Ca2Mg2AsS2Cl (Imm2) by r2SCAN meta-GGA => unit cell volume 349.5 Å³, number of atoms in the cell 16
BaSrHfSnO6 (P2/m) by r2SCAN meta-GGA => unit cell volume (10 atoms) 139.5 Å³, volume per atom 13.95 Å³
Cs2SrSnI6 (C2/m) by r2SCAN meta-GGA => unit cell volume 943.4 Å³, number of atoms in the cell 20
K2FeAlO4 (C222_1) by r²SCAN+U => unit cell volume (32 atoms) 494.7 Å³
Li2CO3 (Cmc2_1) by PBE0 => unit cell volume 228.0 Å³, number of atoms in the cell 24
B4N3P (P-6m2) by PBE+D3(BJ) => unit cell volume 85.55 Å³, number of formula units Z 1
In7IrSiO8 (F-43m) by GGA-PBE => unit cell volume 1072 Å³, number of formula units Z 4, volume per atom 15.77 Å³
Na2PdGe (P63/mmc) by r2SCAN meta-GGA => unit cell volume (Z = 2) 173.3 Å³
UAsTe (P4/nmm) by HSE06 hybrid DFT (remark: doubtful: the cells may be in different spin or electronic states, so their differences needn't come from the stated change) => unit cell volume 155.9 Å³, number of atoms in the cell 6
WN (Fm-3m) by PET-OMat-S (machine-learned potential) => unit cell volume 83.74 Å³, number of atoms in the cell 8
NaCaLaCl6 (P312) by GGA-PBE => unit cell volume 265.5 Å³, number of formula units Z 1
Ga4Sn3Si (I-42m) by PET-OMAD-S (machine-learned potential) => unit cell volume 338.6 Å³, number of formula units Z 2, volume per atom 21.16 Å³
ScMg2Si2 (P-1) by r2SCAN meta-GGA => unit cell volume (Z = 16) 1642 Å³
Ge2S3Se (P3m1) by PBE+D3(BJ) => unit cell volume 119.8 Å³, number of formula units Z 1, volume per atom 19.97 Å³
EuRuSi (Pnma) by PBE+U => unit cell volume (12 atoms) 230.2 Å³, volume per atom 19.18 Å³
Li3NbS4 (P-43m) by GGA-PBEsol => unit cell volume 218.0 Å³, number of atoms in the cell 8
HgZrCO (P3m1) by optB88-vdW => unit cell volume 70.13 Å³, number of formula units Z 1
HfTiAgCu (P4mm) by r2SCAN meta-GGA => unit cell volume (Z = 1) 67.01 Å³
Sn2HgBi2 (P-1) by DFT-LDA => unit cell volume (Z = 1) 138.1 Å³, volume per atom 27.61 Å³
Hf2Ti2S5Se3 (Pm) by HSE06+D3 => unit cell volume 266.0 Å³, number of formula units Z 1
EuAu5Si3 (Cmcm) by PBE+U => unit cell volume 726.1 Å³, number of formula units Z 4
4H-Ge (P6_3/mmc) by CHGNet 0.3.0 (machine-learned potential) => unit cell volume 190.8 Å³, number of atoms in the cell 8, volume per atom 23.85 Å³
Co3Rh4Sb (P4/mmm) by r2SCAN meta-GGA => unit cell volume (8 atoms) 108.9 Å³
Au3Ag (Cmmm) by HSE06 hybrid DFT => unit cell volume 140.4 Å³, number of formula units Z 2, volume per atom 17.55 Å³
Ag3Cd (Pm-3m) by r2SCAN meta-GGA => unit cell volume 72.02 Å³, number of atoms in the cell 4, volume per atom 18.00 Å³
SrGa2 (P6/mmm) by PET-OMat-S (machine-learned potential) => unit cell volume (3 atoms) 79.09 Å³
Sc2SiGeS6 (R3) by HSE06+D3(BJ) => unit cell volume (hexagonal axes) 611.8 Å³, number of formula units Z 3
α-PbO2-type TiO2 by GGA-PBEsol => unit cell volume (12 atoms) 122.6 Å³
alpha-WSi2 by GGA-PBE => unit cell volume (6 atoms) 81.94 Å³
NiCuIn (Imma) by r²SCAN+rVV10 => unit cell volume 194.2 Å³, number of formula units Z 4, volume per atom 16.19 Å³
Li11Sm3Os2 (P4/mmm) by r2SCAN meta-GGA => unit cell volume (Z = 1) 350.4 Å³
MnCo4Ga3 (R-3m) by r2SCAN meta-GGA => unit cell volume (hexagonal axes, 24 atoms) 279.2 Å³